Within CHGNet 0.3.0 (machine-learned potential), La3MoO6 (R-3) (remark: not the ground state; doubtful: it relaxed to a cell whose proportions differ from the given one's by over 8%) is found to have a cell volume V (hexagonal axes) of 969.7 Å³, a number of formula units Z of 6 and a volume per atom of 16.16 Å³.
NbP2Ti3 (No. 107) was studied in optB88-vdW, where its cell volume V equals 180.5 Å³ and its number of atoms in the cell equals 12.